Calculated properties

Formula & Symmetry & System & Theory & Result \\
\hline
Ba$_3$Lu$_4$O$_9$ & No. 146 & n-type carriers & r2SCAN + spin-orbit coupling & (PF/τ)_max (300 K, abs(S) ≥ 100 μV/K) 4.1 ×10¹⁰ W/(m K² s) \\
ScHf$_2$Zn$_3$ & No. 123 & - & r2SCAN meta-GGA & real part of the dielectric function at 633 nm 3.7; Im(ε) at 633 nm 23 \\
ammonium trifluoroberyllate & No. 14 & - & HSE06 hybrid DFT & calculated E$_g$^dir 9.22 eV; calculated SOC-corrected band gap 9.19 eV \\
GdCu3Mn4O12 & Im-3 & - & r2SCAN+U & σ$_{abs}$/V for a small spherical nanoparticle in water at λ = 400–700 nm 7.4 μm²/μm³; σ$_{abs}$/V for a small spherical nanoparticle in water at λ = 700–1350 nm 3.6 μm²/μm³ \\
NaCuTiS$_3$ & No. 62 & Nb-for-Ti substitution (NbTi), at the defect's most favorable μ limit & r2SCAN with HSE06 band edges & ΔH$_f$ (E$_F$ = E$_{VBM}$ + E$_g$/2) 0.30 eV \\
RbSmTe$_2$ & No. 166 & T = 300 K & r2SCAN+rVV10 & frequency ω at which the normalized cumulative κ$_L$ of 100 nm grains reaches 50% 51 cm⁻¹; frequency ω at which the normalized cumulative κ$_L$ of 100 nm grains reaches 90% 99 cm⁻¹ \\
RbKSi2O5 & P21/c & - & r2SCAN meta-GGA & number of 4p electrons per rubidium atom in filled states 6.0; rubidium 4p band centre (filled states only, valence band top at zero) -9.05 eV; number of 3p electrons per potassium atom in filled states 6.0; potassium 3p band centre (filled states only, valence band top at zero) -10.82 eV; number of 3p electrons per silicon atom in filled states 0.9; silicon 3p band centre (filled states only, valence band top at zero) -4.36 eV \\
VW$_2$Ru$_9$ & No. 123 & - & r2SCAN meta-GGA & σ$_{abs}$/V for a small spherical nanoparticle in water at λ = 400–700 nm 7.3 μm²/μm³; σ$_{abs}$/V for a small spherical nanoparticle in water at λ = 700–1350 nm 2.5 μm²/μm³ \\
P-3m1 SiTe2(0001) on I4/m Ga2Te5(101) & - & - & r2SCAN+rVV10 & shortest interatomic distance across the interface 2.71 Å; interface dipole barrier 0.10 eV \\
Cu$_2$NiO$_4$ & No. 12 & - & r2SCAN+U & shortest Cu–O distance 1.82 Å; shortest Ni–O distance 1.93 Å \\
NbCo$_2$Ti & No. 225 & - & r2SCAN meta-GGA & net spin moment 0.73 μB per atom \\
gamma′-Ni3Al & Pm-3m & - & r2SCAN meta-GGA & mean atomic volume 10.9 Å³ per atom \\
UCmO4 & R-3m & - & HSE06 hybrid DFT & calculated E$_g$^dir 2.87 eV \\
YNiRuB$_2$ & No. 119 & - & r2SCAN meta-GGA & ħω_p (intraband, unscreened) 4.12 eV; unscreened plasma energy (minimum over polarisation directions) 3.68 eV; lowest plasmon energy 14.76 eV; absorptance averaged over the solar spectrum in the opaque limit 47 %; fraction of daylight transmitted by a 10-nm-thick film 24 %; spectral width of the indefinite-permittivity range 0.00 eV \\
SrHgOSe & P63mc & - & r2SCAN meta-GGA & mean atomic volume 23.5 Å³ per atom \\
F6 K2 Rb1 U1 & R3, rhombohedral & - & r2SCAN+U & saturation magnetization 0.16 T \\